Calculations on C at the P position in BaMg2P2 (space group P-3m1, trigonal) with r²SCAN+rVV10 with HSE06 band edges yield a number of unpaired electrons (q = +1) of 2, a number of unpaired electrons (q = 0) of 1 and a number of unpaired electrons (q = -1) of 0.00.
Calculations on Ba at the Rb position in Rb2Pt3S4 (space group Fmmm, orthorhombic) with r²SCAN+rVV10 with HSE06 band edges (remark: further charges may be stable) yield a number of unpaired electrons (q = +1) of 0.00 and a number of unpaired electrons (q = 0) of 1.
Calculations on interstitial Si in akimotoite (MgSiO3) (space group R-3) with r²SCAN with HSE06 band edges yield a number of unpaired electrons (q = +4) of 0.00, a number of unpaired electrons (q = +2) of 0.00, a number of unpaired electrons (q = +1) of 1, a number of unpaired electrons (q = 0) of 0.00 and a number of unpaired electrons (q = -2) of 0.00.
Calculations on F at the O position in C6H6N4O3Pb (space group P-1, triclinic) (site 2i at 0.21 0.11 0.02) with r²SCAN+rVV10 with HSE06 band edges yield a number of unpaired electrons (q = +1) of 0.00, a number of unpaired electrons (q = 0) of 1 and a number of unpaired electrons (q = -1) of 0.00.
With r²SCAN with HSE06 band edges, we obtain for Al on Ti's site in Ba2TiO4 (space group P21/c) (remark: further charges may be stable) a number of unpaired electrons (q = 0) of 1 and a number of unpaired electrons (q = -1) of 0.00.
With r²SCAN+rVV10 with HSE06 band edges, we obtain for F at the Se position in wurtzite MgSe a number of unpaired electrons (q = +1) of 0.00, a number of unpaired electrons (q = 0) of 1 and a number of unpaired electrons (q = -1) of 0.00.
Calculations on C at the O position in β-Li3PO4 (site 4b at 0.21 0.69 0.4) with r²SCAN with HSE06 band edges yield a number of unpaired electrons (q = +4) of 0.00, a number of unpaired electrons (q = +3) of 1, a number of unpaired electrons (q = +2) of 0.00, a number of unpaired electrons (q = +1) of 1, a number of unpaired electrons (q = 0) of 2 and a number of unpaired electrons (q = -1) of 1.
With r²SCAN+rVV10 with HSE06 band edges, we obtain for interstitial Li in alpha-V2O5 (space group Pmmn) (remark: further charges may be stable) a number of unpaired electrons (q = +1) of 0.00 and a number of unpaired electrons (q = 0) of 1.
Calculations on Zr at the Y position in BaY2Si2O7F2 (space group P-1, triclinic) (site 2i at 0.17 0.2 0.62) with r²SCAN with HSE06 band edges yield a number of unpaired electrons (q = +1) of 0.00, a number of unpaired electrons (q = 0) of 1 and a number of unpaired electrons (q = -1) of 2.
Calculations on Li at the Mg position in MgZn2O3 (space group Imm2, orthorhombic) with r²SCAN with HSE06 band edges (remark: further charges may be stable) yield a number of unpaired electrons (q = 0) of 1 and a number of unpaired electrons (q = -1) of 0.00.
With r²SCAN with HSE06 band edges, we obtain for the Nb vacancy in Li4TaNb3O12 (space group R3, rhombohedral) (site 3a at 0 0 0.86) (remark: further charges may be stable) a number of unpaired electrons (q = +3) of 2, a number of unpaired electrons (q = +2) of 1, a number of unpaired electrons (q = 0) of 1 and a number of unpaired electrons (q = -5) of 0.00.
With r²SCAN with HSE06 band edges, we obtain for Mg vacancy in MgZn3O4 (space group Pmn21) (remark: further charges may be stable) a number of unpaired electrons (q = +2) of 2, a number of unpaired electrons (q = -1) of 1 and a number of unpaired electrons (q = -2) of 0.00.
With r²SCAN with HSE06 band edges, we obtain for N at the O position in Dy2OS2 (space group Pnma, orthorhombic) a number of unpaired electrons (q = +1) of 0.00, a number of unpaired electrons (q = 0) of 1 and a number of unpaired electrons (q = -1) of 0.00.
With r²SCAN with HSE06 band edges, we obtain for the Hf self-interstitial in HfZr3O8 (space group P1, triclinic) (remark: further charges may be stable) a number of unpaired electrons (q = +4) of 0.00, a number of unpaired electrons (q = +2) of 0.00, a number of unpaired electrons (q = +1) of 1 and a number of unpaired electrons (q = 0) of 0.00.
With r²SCAN with HSE06 band edges, we obtain for vanadium at the Zr position in Sr6ZrO8 (space group Fm-3m, cubic) a number of unpaired electrons (q = +1) of 0.00, a number of unpaired electrons (q = 0) of 1, a number of unpaired electrons (q = -1) of 2 and a number of unpaired electrons (q = -2) of 3.
With r²SCAN with HSE06 band edges, we obtain for Sn vacancy in Ag2ZnSnS4 (space group I-4) a number of unpaired electrons (q = +2) of 0.00, a number of unpaired electrons (q = -1) of 1 and a number of unpaired electrons (q = -2) of 0.00.
Calculations on Cd at the Ag position in Ag3BO3 (space group R-3c, rhombohedral) with r²SCAN with HSE06 band edges yield a number of unpaired electrons (q = +1) of 0.00, a number of unpaired electrons (q = 0) of 1 and a number of unpaired electrons (q = -1) of 0.00.
Calculations on Al at the Si position in SiP2O7 (space group P6_3/m, hexagonal) with r²SCAN with HSE06 band edges (remark: further charges may be stable) yield a number of unpaired electrons (q = 0) of 1 and a number of unpaired electrons (q = -1) of 0.00.
With r²SCAN with HSE06 band edges, we obtain for W at the Ta position in LiTa3O8 (space group C2/c, monoclinic) (site 4e at 0 0.67 0.25) a number of unpaired electrons (q = +1) of 0.00, a number of unpaired electrons (q = 0) of 1, a number of unpaired electrons (q = -1) of 2 and a number of unpaired electrons (q = -2) of 3.
Calculations on the Si vacancy in reidite (ZrSiO4) with r²SCAN with HSE06 band edges (remark: further charges may be stable) yield a number of unpaired electrons (q = +3) of 3, a number of unpaired electrons (q = +2) of 2, a number of unpaired electrons (q = +1) of 1, a number of unpaired electrons (q = -1) of 1 and a number of unpaired electrons (q = -4) of 0.00.
Calculations on C at the O position in Ba4Ga2O7 (space group P2_1/c, monoclinic) (site 2a at 0 0 0) with r²SCAN with HSE06 band edges yield a number of unpaired electrons (q = +4) of 0.00, a number of unpaired electrons (q = +2) of 0.00, a number of unpaired electrons (q = +1) of 1, a number of unpaired electrons (q = 0) of 0.00, a number of unpaired electrons (q = -1) of 1 and a number of unpaired electrons (q = -2) of 0.00.
With r²SCAN with HSE06 band edges, we obtain for the Ni self-interstitial in Ta2Ni3S8 (space group Pbam, orthorhombic) (remark: further charges may be stable) a number of unpaired electrons (q = +1) of 1.
Calculations on the Cu vacancy in Cu2ScInO4 (space group P-3m1, trigonal) with r²SCAN with HSE06 band edges yield a number of unpaired electrons (q = 0) of 1 and a number of unpaired electrons (q = -1) of 0.00.
With r²SCAN with HSE06 band edges, we obtain for Ca vacancy in Sr3CaO4 (space group Cmmm) a number of unpaired electrons (q = -1) of 1 and a number of unpaired electrons (q = -2) of 0.00.
With r²SCAN+rVV10 with HSE06 band edges, we obtain for F at the I position in Nb3TeI7 (space group P3m1, trigonal) (site 3d at 0.83 0.17 0.74) a number of unpaired electrons (q = +1) of 1 and a number of unpaired electrons (q = 0) of 0.00.
Calculations on the Y self-interstitial in C-type Y2O3 with r²SCAN with HSE06 band edges yield a number of unpaired electrons (q = +3) of 0.00 and a number of unpaired electrons (q = +2) of 1.
Calculations on O at the As position in Ga4Sb3As (space group P-43m, cubic) with r²SCAN+rVV10 with HSE06 band edges yield a number of unpaired electrons (q = +1) of 0.00, a number of unpaired electrons (q = 0) of 1 and a number of unpaired electrons (q = -1) of 0.00.
With r²SCAN+rVV10 with HSE06 band edges, we obtain for the Te vacancy in Y2Te3 (space group R-3m, rhombohedral) (site 6c at 0 0 0.22) (remark: further charges may be stable) a number of unpaired electrons (q = +2) of 0.00, a number of unpaired electrons (q = +1) of 1 and a number of unpaired electrons (q = 0) of 0.00.
Calculations on Nb at the Mo position in Cu2MoS4 (space group P-42m, tetragonal) with r²SCAN+rVV10 with HSE06 band edges yield a number of unpaired electrons (q = 0) of 1 and a number of unpaired electrons (q = -1) of 0.00.
Calculations on a Ba-on-Y antisite defect in BaY2O4 (space group Pnma, orthorhombic) (site 4c at 0.07 0.25 0.39) with r²SCAN with HSE06 band edges yield a number of unpaired electrons (q = 0) of 1 and a number of unpaired electrons (q = -1) of 0.00.
With r²SCAN with HSE06 band edges, we obtain for V on Cu's site in CuBeGaSe3 (space group Cm) (remark: further charges may be stable) a number of unpaired electrons (q = +2) of 2, a number of unpaired electrons (q = +1) of 3, a number of unpaired electrons (q = 0) of 4 and a number of unpaired electrons (q = -2) of 4.
Calculations on interstitial Ti in Ba4TiSb4 (space group P42/nmc) with r²SCAN+rVV10 with HSE06 band edges yield a number of unpaired electrons (q = +3) of 1, a number of unpaired electrons (q = +2) of 2 and a number of unpaired electrons (q = +1) of 1.